Simulation summary

Q: What does GGA-PBEsol give for TiRu$_2$NiAl$_2$ (Cmmm)?
A: The unit cell volume (Z = 2) is 156.6 Å³ and the volume per atom is 13.05 Å³.